First-principles data

* SnNS (space group P21/c), electrons: HSE06 + SOC highest power factor over relaxation time (with a coefficient of at least 100 microvolt per K, 300 K) 16 ×10¹⁰ W/(m K² s)